DFT results

## Al2GaInO6 [Cm]
MACE-MPA-0 (machine-learned potential) results
unit-cell volume: 223.4 Å³
number of formula units Z: 2

## orthorhombic Y$_3$Cu [Pnma]
DFT (r2SCAN) results
unit cell volume (Z = 4): 442.1 Å³

## tetragonal Ta$_5$Ni$_2$Ge$_3$ [P4/mbm]
DFT (r2SCAN) results
unit cell volume (20 atoms): 308.0 Å³

## BaSrMgB2O6 [Cm]
DFT-PBEsol results
unit cell volume: 259.6 Å³
number of atoms in the cell: 22

## α-Ga$_2$O$_3$
DFT-PBEsol results
cell volume V (hexagonal axes): 292.1 Å³
number of atoms in the cell: 30

## cubic CaGeO$_3$ perovskite
rigid-ion Morse (force field) results
conventional cell volume: 52.59 Å³
number of atoms in the cell: 5

## trigonal ordered AlP$_{0.5}$As$_{0.5}$ [P3m1]
GFN1-xTB (tight binding) results
cell volume V (4 atoms): 85.79 Å³

## hexagonal Te$_2$Se$_2$O$_3$ [P-62c]
r2SCAN+rVV10 results
unit cell volume: 304.4 Å³
number of formula units Z: 2
volume per atom: 21.74 Å³

## WO3 [R3c]
DFT (r2SCAN) results
unit-cell volume (hexagonal axes): 323.0 Å³
number of formula units Z: 6
volume per atom: 13.46 Å³

## orthorhombic LaWO$_4$ [Cmmm]
DFT (r2SCAN) results
cell volume: 173.4 Å³
number of atoms in the cell: 12

## face-centered cubic Ti
DFT (r2SCAN) results
unit cell volume (4 atoms): 69.38 Å³

## hexagonal RbVCl$_3$ [P6$_3$/mmc]
DFT-PBE results
volume of the conventional unit cell (10 atoms): 276.3 Å³
volume per atom: 27.63 Å³